Calculated properties

| compound | space group | functional | result |
|---|---|---|---|
| Cs2AgHg2Br8 | C2/m | r2SCAN+rVV10 | unit-cell volume (26 atoms) 873.3 Å³ |
| tetragonal Pd2CaSi2 | I4/mmm | SevenNet-l3i5 (machine-learned potential) | volume of the unit cell 177.4 Å³; number of formula units Z 2; volume per atom 17.74 Å³ |
| In3Sb3SeTe2S6 | Cm | PBE+D3(BJ) | unit-cell volume 754.9 Å³; number of atoms in the cell 30 |
| cubic Pd3V | Pm-3m | SevenNet-l3i5 (machine-learned potential) | cell volume 59.61 Å³; number of formula units Z 1; volume per atom 14.90 Å³ |
| orthorhombic Mo3Ta | Immm | DFT-PBEsol | unit cell volume (8 atoms) 126.8 Å³ |
| Ca2La4In2SO | I4/mmm | SG4 | cell volume (20 atoms) 549.3 Å³ |
| orthorhombic GaScGe2 | Cmcm | DFT-r2SCAN | cell volume V 296.8 Å³; number of formula units Z 4 |
| Al3SbO6 | P-3 | r2SCAN+rVV10 | conventional cell volume (Z = 2) 222.6 Å³ |
| trigonal TiZr2S2Se4 | P3m1 | rVV10 | cell volume V (Z = 1) 215.0 Å³; volume per atom 23.89 Å³ |
| Sc2BiO2 | I4/mmm | SevenNet-0 (machine-learned potential) | unit-cell volume 179.5 Å³; number of atoms in the cell 10 |
| rhombohedral Al5InN4As2 | R3 | DFT-PBEsol | cell volume V (hexagonal axes) 568.3 Å³; number of formula units Z 3; volume per atom 15.79 Å³ |
| antiperovskite AlTi3C | - | DFT-r2SCAN | unit cell volume 72.35 Å³; number of atoms in the cell 5; volume per atom 14.47 Å³ |